Calculated properties

Calculations on a (010)-oriented CoHfSi surface (space group Pnma) (3.8 Å slab) with HSE06 hybrid DFT yield a calculated E_gap of 0.0 eV.